La2NiFeO6 (R-3), double counting: following, kelvin: 600 / PBEsol+DMFT at 600 K / magnetic ions' share of the states at the poorer edge of the gap by DMFT, taken as 0 if there is no gap or a wide band sets it: 0.0 %
FeRhSb (F-43m), double counting: fixed, kelvin: 600 / PBEsol+DMFT at 600 K with a fixed double counting / magnetic ions' share of the states at the poorer edge of the gap by DMFT, taken as 0 if there is no gap or a wide band sets it: 0.0 %
MnTa2N4 (Fd-3m), double counting: following, kelvin: 600 / PBEsol+DMFT at 600 K / magnetic ions' share of the states at the poorer edge of the gap by DMFT, taken as 0 if there is no gap or a wide band sets it: 4 %
NaFeP (P4/nmm), double counting: fixed, kelvin: 600 / PBEsol+DMFT at 600 K with a fixed double counting / magnetic ions' share of the states at the poorer edge of the gap by DMFT, taken as 0 if there is no gap or a wide band sets it: 0.0 %
NaMnF4 (C2/c, monoclinic), double counting: following, kelvin: 600 / PBEsol+DMFT at 600 K / magnetic ions' share of the states at the poorer edge of the gap by DMFT, taken as 0 if there is no gap or a wide band sets it: 82 %
nickel oxide (NiO) (P6_3/mmc, hexagonal), double counting: following, kelvin: 600 / PBEsol+DMFT at 600 K / magnetic ions' share of the states at the poorer edge of the gap by DMFT, taken as 0 if there is no gap or a wide band sets it: 0.0 %
CaCr2O4 (P21/m), double counting: following, kelvin: 600 / PBEsol+DMFT at 600 K / magnetic ions' share of the states at the poorer edge of the gap by DMFT, taken as 0 if there is no gap or a wide band sets it: 79 % / mean lasting moment of the Cr atoms by DMFT: 2.9 μB
Ba2CrRuO6 (Fm-3m, cubic), double counting: following, kelvin: 600 / PBEsol+DMFT at 600 K / magnetic ions' share of the states at the poorer edge of the gap by DMFT, taken as 0 if there is no gap or a wide band sets it: 33 %